First-principles data

GeSc2Se2Te2 (No. 44) was studied in optB88-vdW, where its unit cell volume (14 atoms) equals 379.5 Å³.
ScBaGe (No. 129) was studied in r2SCAN, where its unit cell volume (Z = 2) equals 178.2 Å³ and its volume per atom equals 29.70 Å³.
ThPbO3 (No. 129) was studied in HSE06, where its unit cell volume equals 176.4 Å³, its number of atoms in the cell equals 10 and its volume per atom equals 17.64 Å³.
NiCoCl6 (No. 162) was studied in vdW-DF-cx, where its unit cell volume (8 atoms) equals 161.2 Å³.
Within CHGNet 0.3.0 (machine-learned potential), Au4Mn (No. 12) (remark: not the ground state) is found to have a unit cell volume of 173.9 Å³ and a number of formula units Z of 2.
Hf4InTe8 (No. 166) was studied in r2SCAN+rVV10, where its unit cell volume (hexagonal axes, Z = 3) equals 1283 Å³ and its volume per atom equals 32.89 Å³.
Within PET-OMAD-S (machine-learned potential), Nb2Ta2AsN3 (No. 5) is found to have a unit cell volume of 200.1 Å³ and a number of atoms in the cell of 16.
Within HSE06+D3, In2SbP (No. 122) is found to have a unit cell volume of 459.0 Å³ and a number of atoms in the cell of 16.
NiAs-type NiTe was studied in rSCAN, where its unit cell volume (4 atoms) equals 72.89 Å³.
Within r2SCAN, GaSbPAs (No. 160) is found to have a unit cell volume (hexagonal axes) of 344.1 Å³, a number of atoms in the cell of 12 and a volume per atom of 28.67 Å³.
CdZn4S2Te3 (R3m) was studied in PET-OMAD-S (machine-learned potential), where its unit cell volume (hexagonal axes, 30 atoms) equals 765.2 Å³.
Within PET-OMAD-S (machine-learned potential), Rh2AlCu3O6 (No. 12) is found to have a unit cell volume of 263.6 Å³, a number of formula units Z of 2 and a volume per atom of 10.98 Å³.
WSTe (P-6m2) was studied in PBE+D3(BJ), where its unit cell volume (6 atoms) equals 123.2 Å³ and its volume per atom equals 20.53 Å³.
Within PBEsol, MgCd3S4 (No. 115) is found to have a unit cell volume of 193.7 Å³, a number of formula units Z of 1 and a volume per atom of 24.21 Å³.
Within r2SCAN, RhMoP (No. 62) is found to have a unit cell volume of 162.6 Å³ and a number of atoms in the cell of 12.
Cu2La3O4Se2 (No. 139) was studied in r2SCAN, where its unit cell volume equals 403.5 Å³ and its number of atoms in the cell equals 22.